Computed values

crystal & space group & functional & remark & net moment [μB/formula unit] \\
\hline
NaTlAl2Te4 & I422 & r²SCAN+rVV10 & - & 0.00 \\
InW6O6 & P-31m & r²SCAN & - & 0.00 \\
RbMnPS4 & I4/mcm & r²SCAN+rVV10 & - & 0.00 \\
Fe2Co2SiGe & Pmn21 & PBEsol & another spin order may be lower & 4.71 \\
wurtzite GeSi & P63mc & r²SCAN+rVV10 & - & 0.00 \\
(H3O)Mg(SO3F)3 & R3 & r²SCAN+rVV10 & - & 0.00 \\
Ni2Li & P-3m1 & r²SCAN+rVV10 & doubtful; another spin order may be lower & 1.14 \\
CoP & Pnma & r²SCAN & - & 0.29 \\